DFT results

r2SCAN run on SrZr3O4F6 (No. 225) finished: 1D u_rms(Sr) at 298 K = 0.099 Å, 1D u_rms(Zr) at 298 K = 0.055 Å, 1D u_rms(O) at 298 K = 0.069 Å, 1D u_rms(F) at 298 K = 0.093 Å
r2SCAN run on PrGaO3 (Pnma) finished: 1D u_rms(Pr) at 298 K = 0.068 Å, 1D u_rms(Ga) at 298 K = 0.059 Å, 1D u_rms(O) at 298 K = 0.077 Å
r2SCAN run on Cs2HfF6 (P-3m1) finished: 1D u_rms(Cs) at 298 K = 0.144 Å, 1D u_rms(Hf) at 298 K = 0.118 Å, 1D u_rms(F) at 298 K = 0.170 Å
r2SCAN+rVV10 run on InAlSe2 (No. 140) finished: 1D u_rms(In) at 298 K = 0.138 Å, 1D u_rms(Al) at 298 K = 0.105 Å, 1D u_rms(Se) at 298 K = 0.104 Å
r2SCAN+U run on NdTiO3 (No. 62) finished: 1D u_rms(Nd) at 298 K = 0.071 Å, 1D u_rms(Ti) at 298 K = 0.061 Å, 1D u_rms(O) at 298 K = 0.081 Å
r2SCAN+rVV10 run on PtSeS (P3m1) finished: 1D u_rms(Pt) at 298 K = 0.069 Å, 1D u_rms(Se) at 298 K = 0.076 Å, 1D u_rms(S) at 298 K = 0.078 Å
r2SCAN run on Dy2O2(SO4) (C2/c) finished: 1D u_rms(Dy) at 298 K = 0.069 Å, 1D u_rms(S) at 298 K = 0.068 Å, 1D u_rms(O) at 298 K = 0.088 Å
r2SCAN run on ScAgGe (No. 189) finished: 1D u_rms(Sc) at 298 K = 0.082 Å, 1D u_rms(Ag) at 298 K = 0.091 Å, 1D u_rms(Ge) at 298 K = 0.079 Å